Calculated properties

Within r²SCAN, tetragonal BaGeSiZn$_2$ (space group I4mm, tetragonal) is found to have a bulk modulus B$_0$ of 64 GPa. Within PET-MAD-S 1.6 (machine-learned potential), monoclinic Ge$_2$HfSi$_2$Zr$_3$ (space group Pm, monoclinic) is found to have a bulk modulus B$_0$ of 122 GPa. In experiments on LaNbO4 (C2/c), the bulk modulus is 111 GPa. Within PET-OMAD-S (machine-learned potential), monoclinic LaNbO$_4$ (space group P2/c, monoclinic) is found to have a bulk modulus B$_0$ of 110 GPa. Within r²SCAN, monoclinic PSSc$_4$Te$_2$ (space group P2/m, monoclinic) is found to have a bulk modulus B$_0$ of 83 GPa. orthorhombic Ba$_2$Ga$_3$Sn (space group Pmm2, orthorhombic) was studied in r²SCAN, where its bulk modulus B$_0$ equals 42 GPa. In experiments on CSi (β, F-43m), the bulk modulus is 220 GPa. 27R-CSi was studied in r2SCAN+rVV10, where its bulk modulus B$_0$ equals 230 GPa. Within r²SCAN, rhombohedral F$_6$LaRh (space group R$\bar{3}$, rhombohedral) is found to have a bulk modulus B$_0$ of 18 GPa. rhombohedral CdCl$_6$Si (space group R$\bar{3}$, rhombohedral) was studied in r²SCAN, where its bulk modulus B$_0$ equals 34 GPa. As measured, BP (F-43m) has a bulk modulus of 174 GPa (diamond-like). zinc-blende BP was studied in r2SCAN+D4, where its bulk modulus B$_0$ equals 172 GPa. Within r2SCAN+rVV10, orthorhombic Al$_6$W (space group Cmcm, orthorhombic) is found to have a bulk modulus B$_0$ of 107 GPa. Na2BaU2O7 (space group I4/mmm) was studied in r2SCAN+U, where its bulk modulus B$_0$ equals 92 GPa. Zr6GaSb2 (space group P-62m) was studied in r²SCAN, where its bulk modulus B$_0$ equals 117 GPa. Within r²SCAN, rhombohedral Nb$_2$O$_{12}$Sr$_3$Zr$_2$ (space group R$\bar{3}$m, rhombohedral) is found to have a bulk modulus B$_0$ of 180 GPa. Within r²SCAN, Y2FeC2 (space group C2/m) is found to have a bulk modulus B$_0$ of 100 GPa. Within r2SCAN+rVV10, hexagonal ScTe (space group P$\bar{6}$m2, hexagonal) is found to have a bulk modulus B$_0$ of 68 GPa. Li₃PrSb₂ (space group P3̄m1) was studied in r²SCAN, where its bulk modulus B$_0$ equals 44 GPa. Within PET-OMAD-S (machine-learned potential), SrCaS4 (space group P4/nbm) is found to have a bulk modulus B$_0$ of 56 GPa. monoclinic BeBr$_5$Y$_4$ (space group C2/m, monoclinic) was studied in r2SCAN+rVV10, where its bulk modulus B$_0$ equals 32 GPa. trigonal GeInS$_3$ (space group P$\bar{3}$1m, trigonal) was studied in r2SCAN+rVV10, where its bulk modulus B$_0$ equals 35 GPa. Within r²SCAN, orthorhombic Ni$_3$SbSn$_2$ (space group Cmcm, orthorhombic) is found to have a bulk modulus B$_0$ of 128 GPa. Within MACE-MPA-0 (machine-learned potential), tetragonal AgSc$_2$ (space group I4/mmm, tetragonal) is found to have a bulk modulus B$_0$ of 54 GPa. Within r²SCAN, monoclinic GeS$_3$Se$_2$Y$_6$ (space group C2/m, monoclinic) is found to have a bulk modulus B$_0$ of 86 GPa. hexagonal Au$_4$Mg$_6$Sr (space group P$\bar{6}$m2, hexagonal) was studied in r²SCAN, where its bulk modulus B$_0$ equals 65 GPa. orthorhombic As$_2$Ga$_4$InSb$_3$ (space group Imm2, orthorhombic) was studied in MACE-MPA-0+D3(BJ) (machine-learned potential), where its bulk modulus B$_0$ equals 54 GPa.